Computed values

| crystal | symmetry | functional | result |
|---|---|---|---|
| Zr2SnC MAX phase | - | r2SCAN+SOC | volume of the unit cell 144.6 Å³; number of formula units Z 2 |
| rhombohedral NdZnAsO | R-3m | HSE06 | volume of the unit cell (hexagonal axes, Z = 6) 452.2 Å³ |
| tetragonal NbSiO4 | I4_1/amd | r²SCAN | volume of the unit cell (24 atoms) 256.3 Å³ |
| Hf2VAuC | P4/mmm | r²SCAN | volume of the unit cell (Z = 1) 80.15 Å³; volume per atom 16.03 Å³ |
| tetragonal In4PAs3 | P-4m2 | GFN1-xTB (tight binding) | volume of the unit cell 221.5 Å³; number of formula units Z 1 |
| tetragonal SnGeTe2 | P4/mmm | LDA | volume of the unit cell (4 atoms) 112.3 Å³ |
| Ag3Cu2CoSn2 | R3m | MACE-MPA-0 (machine-learned potential) | volume of the unit cell (hexagonal axes) 405.5 Å³; number of atoms in the cell 24; volume per atom 16.90 Å³ |
| orthorhombic LiMg2Ga2AlTe5 | Cmcm | r2SCAN+rVV10 | volume of the unit cell 2705 Å³; number of atoms in the cell 88 |
| InSbTe3 | P2/m | LDA | volume of the unit cell 304.7 Å³; number of formula units Z 2 |
| tetragonal MnRhPdGe | I-4m2 | r²SCAN | volume of the unit cell (8 atoms) 114.0 Å³; volume per atom 14.25 Å³ |
| Tl2CO3 | P63/mcm | MACE-MPA-0 (machine-learned potential) | volume of the unit cell (12 atoms) 212.9 Å³ |
| Sr4PbS5 | I4/mmm | PET-OMAD-S (machine-learned potential) | volume of the unit cell (20 atoms) 529.2 Å³ |